Computed values

Task: estimate the PBEsol+DMFT result for NiCu2Co (C2/m).
Answer: Sommerfeld coefficient γ 48.92 mJ/(mol K²)

Task: estimate the r2SCAN result for Rb2CuZnF6 (P4/mmm).
Answer: energy above the convex hull 22 meV per atom, atomization energy per atom 3.79 eV atom⁻¹, total DOS at the Fermi energy 0.11 per eV per atom, γ_bare 2.7 mJ/(mol K²) and theoretical density 5.02 g/cm^3

Task: estimate the PET-OMat, harmonic, at constant volume, on a structure that the potential relaxed and DFT didn't result for Ir2BiO7 (Imma).
Answer: MLIP harmonic CV(298 K) 193 J/(mol K)

Q: What does a learned potential, harmonic, on a structure that the potential relaxed and DFT didn't give for GaCd2AsS2 (Cmc2_1)?
A: The upper-to-lower edge frequency ratio of the lowest phonon band gap (machine-learning potential, 1 if no gap) is 1.08, the MLIP zero-point energy E_ZPE is 33.9 meV per atom and the vibrational entropy at 298 K from a machine-learning potential is 205.8 J/(mol K).

Q: What does r2SCAN give for MgPd6Sb (P4/mmm)?
A: The energy above the convex hull is 2 meV per atom, the atomization energy per atom is 4.06 eV atom⁻¹, the total DOS at the Fermi energy is 0.54 per eV per atom, the γ_bare is 10.08 mJ/(mol K²), the theoretical density is 10.39 g/cm^3 and the spin-orbit-corrected formation energy per atom is -0.446 eV atom⁻¹.

Task: estimate the r2SCAN, quasi-harmonic to first order, at constant pressure, with the electrons' part, if any result for Zr2MgO5 (Cmcm).
Answer: CP (r²SCAN, T = 300 K) 153.6 J/(mol K)

Q: What does r2SCAN+rVV10 give for IrAg2F8 (C2/m)?
A: The energy above the convex hull is 42 meV per atom, the atomization energy per atom is 3.41 eV atom⁻¹, the total DOS at the Fermi energy is 0.44 per eV per atom, the γ_bare is 11.6 mJ/(mol K²), the theoretical density is 6.04 g/cm^3 and the spin-orbit-corrected formation energy per atom is -1.508 eV atom⁻¹.

Task: estimate the PBEsol+DMFT result for FeCo2Ni2 (R3m) (-0.75% biaxial strain in the (0001) plane).
Answer: Sommerfeld coefficient γ 67.70 mJ/(mol K²)

Q: What does r2SCAN give for BaRhIn (P21/c)?
A: The energy above the convex hull is 0.0 meV per atom, the atomization energy per atom is 3.80 eV atom⁻¹, the total DOS at the Fermi energy is 0.50 per eV per atom, the γ_bare is 3.54 mJ/(mol K²) and the theoretical density is 6.67 g/cm^3.

Task: estimate the PBEsol+DMFT result for NbAuAl2 (P4/mmm) (on the lattice of NbRhAl2).
Answer: Sommerfeld coefficient γ 3.204 mJ/(mol K²)

Task: estimate the r2SCAN result for IrRh3B3 (R-3).
Answer: energy above the convex hull 61 meV per atom, atomization energy per atom 6.32 eV atom⁻¹, total DOS at the Fermi energy 0.44 per eV per atom, γ_bare 7.21 mJ/(mol K²), theoretical density 11.48 g/cm^3 and spin-orbit-corrected formation energy per atom -0.305 eV atom⁻¹

Q: What does r2SCAN give for MgSc2Sn (P4/mmm)?
A: The lowest zone-centre optic mode frequency (negative when imaginary) is 139.2 1/cm, the αV/3 (300 K) is 13.16 ppm/K, the average Grüneisen parameter at 300 K is 1.468, the isobaric heat capacity at 300 K is 98.32 J/(mol K) and the 298.15 K entropy is 133.72 J/(mol K).